{"compound": "GeSi3O8", "space_group": "C2/m", "method": "DFT-LDA", "unit cell volume [Å³]": 195.0, "number of formula units Z": 2}
{"compound": "CuB6S3", "space_group": "C2/m", "method": "DFT (PBE)", "unit cell volume (40 atoms) [Å³]": 462.4, "volume per atom [Å³]": 11.56}
{"compound": "TaW4", "space_group": "P-1", "method": "r2SCAN meta-GGA", "unit-cell volume (Z = 1) [Å³]": 81.18}
{"compound": "Si3B4", "space_group": "P-1", "method": "r2SCAN meta-GGA", "volume of the conventional unit cell [Å³]": 523.7, "number of atoms in the cell": 42, "volume per atom [Å³]": 12.47}